{"compound": "NiPdAs", "space_group": "P4/nmm", "method": "r2SCAN", "number of electrons in occupied 3d states per Ni atom": 8.9, "Ni 3d-band center vs. EF (occupied states) [eV]": -2.47, "number of electrons in occupied 4d states per Pd atom": 9.2, "Pd 4d-band center vs. EF (occupied states) [eV]": -3.45, "number of electrons in occupied 4s states per As atom": 1.7, "As 4s-band center vs. EF (occupied states) [eV]": -12.50}
{"compound": "YPd₂P₂", "space_group": "P4/nmm", "method": "r2SCAN", "ε2^inter(0.5 eV)": 36, "ε2^inter(0.75 eV)": 41, "ε2^inter(1 eV)": 33, "ε2^inter(1.25 eV)": 29, "ε2^inter(1.5 eV)": 18, "ε2^inter(2 eV)": 13}
{"compound": "Pt₃In/ZnO (101̄0) metal-semiconductor junction", "method": "r2SCAN", "interfacial energy [J/m^2]": 1.05}
{"compound": "Y₃ScO₆", "space_group": "Cmc2₁", "system": "electrons", "method": "r2SCAN + spin-orbit coupling", "Seebeck coefficient S at T = 300 K and doping concentration 1e+18 cm⁻³ [μV/K]": -683, "Seebeck coefficient S at T = 300 K and doping concentration 1e+19 cm⁻³ [μV/K]": -485, "Seebeck coefficient S at T = 300 K and doping concentration 1e+20 cm⁻³ [μV/K]": -288, "Seebeck coefficient S at T = 300 K and doping concentration 1e+21 cm⁻³ [μV/K]": -101}
{"compound": "CsWBr₆", "space_group": "R3̄m", "method": "r2SCAN", "a-axis length [angstrom]": 10.24, "c-axis lattice parameter [angstrom]": 9.235, "ρ [g/cm^3]": 4.731, "mean nearest-neighbour distance [angstrom]": 2.651, "distance from tungsten to the closest atom in its first coordination shell [angstrom]": 2.491, "maximum first-shell bond length around tungsten [angstrom]": 2.491}
{"compound": "spinel MgSc₂Se₄", "space_group": "Fd3̄m", "system": "Mg vacancy, in the growth that favours it most", "method": "r2SCAN with HSE06 band edges", "formation energy with the Fermi level at midgap [eV]": 0.65}
{"compound": "LaPd₂Zn₃", "space_group": "P6/mmm", "method": "r2SCAN", "electronic density of states at the Fermi level N(EF) [per eV per atom]": 0.64}
{"compound": "Ba₂Zn₄AlSi₃", "space_group": "P4̄m2", "method": "r2SCAN", "shear modulus G [GPa]": 39.0, "Young's modulus of elasticity [GPa]": 97.2, "Poisson ratio (ν)": 0.25, "ρ [g/cm^3]": 5.17, "hydrostatic bulk modulus [GPa]": 63.8, "AU": 0.12}
{"compound": "Co4P4Se3S", "space_group": "R3", "method": "PBEsol", "calculated band-gap energy [eV]": 0.91}
{"compound": "Sr2NiIrO6", "space_group": "Fm-3m", "method": "r2SCAN+U", "distance to the convex hull [meV/atom]": 8, "ρ [g/cm^3]": 7.11, "DFT+SOC formation energy [eV per atom]": -2.011}
{"compound": "Y₂VO₅", "space_group": "C2/c", "method": "r2SCAN+U", "yttrium phonon band centre [1/cm]": 183, "vanadium phonon band centre [1/cm]": 343, "oxygen phonon band centre [1/cm]": 409}
{"compound": "Bi₄Te₅S", "space_group": "Cm", "system": "electrons", "method": "r2SCAN + spin-orbit coupling", "remark": "The undoped crystal's own electrons and holes change the coefficient by 10 μV/K or more up to 10¹⁹ per cm³ at 300 K, up to 10¹⁹ at 600 K and up to 10²⁰ at 900 K, and the second set's often at heavier doping and lower temperature too. Those values hang on the gap, and on giving electrons and holes the same relaxation time. r2SCAN usually makes a gap too narrow. HSE06 gives these bands a gap of 0.04 eV", "Seebeck coefficient S at T = 600 K and doping concentration 1e+18 cm⁻³ [μV/K]": -11, "Seebeck coefficient S at T = 600 K and doping concentration 1e+19 cm⁻³ [μV/K]": -49, "Seebeck coefficient S at T = 600 K and doping concentration 1e+20 cm⁻³ [μV/K]": -90}
{"compound": "CrTa₆C₃S₆", "space_group": "C2/m", "method": "r2SCAN", "V/N [Å^3/atom]": 15.3}
{"compound": "NaZnF₄", "space_group": "P2₁/c", "method": "r2SCAN", "zinc site moment [μB]": 0.31}
{"compound": "Zr₇As₄", "space_group": "C2/m", "method": "r2SCAN", "formation enthalpy [eV per atom]": -1.13}
{"compound": "Dy₂CdGe₂", "space_group": "P4/mbm", "system": "holes", "method": "HSE06", "Seebeck coefficient S at T = 300 K and doping concentration 1e+18 cm⁻³ [μV/K]": 0, "Seebeck coefficient S at T = 300 K and doping concentration 1e+19 cm⁻³ [μV/K]": 0, "Seebeck coefficient S at T = 300 K and doping concentration 1e+20 cm⁻³ [μV/K]": 0, "Seebeck coefficient S at T = 300 K and doping concentration 1e+21 cm⁻³ [μV/K]": 0}
{"compound": "ZnInAlTe3Se", "space_group": "P1", "method": "r2SCAN and r2SCAN+rVV10", "remark": "signs depend on the cell's orientation", "Pockels coefficient r63 [pm/V]": 5.02, "Pockels coefficient r41 [pm/V]": 4.07, "Pockels coefficient r52 [pm/V]": 4.02, "Pockels coefficient r23 [pm/V]": -1.34, "Pockels coefficient r42 [pm/V]": -0.89, "Pockels coefficient r43 [pm/V]": -0.70}
{"compound": "SrLa3Ni2O8", "space_group": "Amm2", "method": "r2SCAN+U", "distance to the convex hull [meV/atom]": 0.0, "ρ [g/cm^3]": 6.73}
{"compound": "Co₃O₂F₄", "space_group": "P1̄", "method": "HSE06", "calculated Eg^dir [eV]": 2.01}
{"compound": "V2Ru3As2", "space_group": "R3m", "method": "r2SCAN", "shear modulus G [GPa]": 73.9, "Young's modulus of elasticity [GPa]": 198, "Poisson ratio (ν)": 0.34, "ρ [g/cm^3]": 9.03, "hydrostatic bulk modulus [GPa]": 205, "AU": 0.23}
{"compound": "Fdd2 Au₂O₃ (010) on C222₁ BaNb₂O₆ (010)", "method": "r2SCAN+rVV10", "interface separation energy [J/m^2]": 1.30, "minimum interfacial distance [angstrom]": 1.97, "dipole potential step across the interface [eV]": 1.33}
{"compound": "Zr3SnN", "space_group": "Cmcm", "method": "the Boltzmann equation for a metal (on r2SCAN's electron-phonon coupling, with PBEsol's spin-orbit correction)", "electron mean free path λ at 300 K (r2SCAN, with any SOC correction) [nm]": 6.1, "intrinsic (phonon-limited) resistivity ρ at 300 K [uOhm cm]": 34.38, "electrical resistivity of a square nanowire 8 nm wide at 300 K (r2SCAN, with any SOC correction) [uOhm cm]": 24.4, "Drude relaxation time at 300 K (r2SCAN, with any spin-orbit correction) [fs]": 12.6, "r2SCAN electrical resistivity anisotropy ratio (max/min, including any SOC correction)": 4.56, "minimum over directions of the phonon-limited resistivity ρ at 300 K (r2SCAN, with SOC correction if any) [uOhm cm]": 17.16}
{"compound": "Au", "system": "+1.5% uniaxial strain along [111], other dimensions held", "method": "PET-OMat-S (machine-learned potential)", "strain energy per atom [meV/atom]": 1.685, "stress along the uniaxial loading direction (positive for tension) [GPa]": 1.951}
{"compound": "YWN₃", "space_group": "Ama2", "method": "r2SCAN", "calculated Eg (nonpolar reference) [eV]": 1.55}